First-principles data

formula  space group  theory  remark  result
Cr4OsGaC2  #187  DFT-PBEsol  -  total magnetic moment 0.00 μB per formula unit
SrMg4Si  #63  DFT-r2SCAN  -  net moment 0.00 μB/formula unit
Heusler Ni2TiGa  -  PBE0  -  net moment per formula unit 0.69 μB
Li8ThO6  #148  DFT-r2SCAN  -  magnetic moment 0.00 μB per formula unit
Rb3GdI6  C2  r²SCAN+rVV10  -  net magnetisation per formula unit 7.0 μB
CuBr  #63  r²SCAN+D4  -  net magnetic moment 0.00 μB per formula unit
Mn2CoS3O3  #8  rVV10  another spin order may be lower  total magnetic moment 5.00 μB/formula unit
GeSi2As3  #193  r²SCAN+rVV10  -  net magnetic moment 0.00 μB per formula unit
HfCoNiIn  #216  AM05  -  magnetic moment 0.00 μB per formula unit
SrVO3  #11  DFT-HSE06  -  net magnetisation per formula unit 1.0 μB
RbAlMo2O8  #147  DFT-r2SCAN  -  total magnetic moment 0.00 μB per formula unit
ScZrFe4  #216  DFT-r2SCAN  -  magnetic moment 6.97 μB/formula unit
MgCuZn2O4  #25  rVV10  another spin order may be lower  net magnetic moment 1.00 μB/formula unit
LaMg3P3  Pnma  r²SCAN+rVV10  -  magnetic moment per formula unit 0.00 μB
CrMoRu6Al4  #38  DFT-PBEsol  another spin order may be lower  total magnetic moment 1.36 μB/formula unit
NbW2B4  #71  DFT-r2SCAN  -  total spin moment 0.00 μB/formula unit
PdTiO2  #51  r²SCAN+U  the magnetic order is undecided  magnetic moment 0.2 μB/formula unit
ScBi3Fe2O9  #12  DFT-HSE06  another spin order may be lower  net magnetic moment 10.00 μB per formula unit
TiVO4  #119  DFT-PBE  -  net moment per formula unit 1.00 μB
CuSiO3  #12  r²SCAN+U+rVV10  -  net moment 0.2 μB/formula unit
rock-salt SiTe  -  DFT-PBE  -  total spin moment 0.00 μB per formula unit
YAg5Te4  P-1  r²SCAN+rVV10  -  magnetic moment 0.00 μB per formula unit
Gd2Mn12As3P4  P-6  PBE+U  another spin order may be lower  net magnetic moment 10.75 μB per formula unit
A15 V3Ga  -  DFT-r2SCAN  doubtful; other calculations of this phase find no net moment  magnetic moment per formula unit 1.63 μB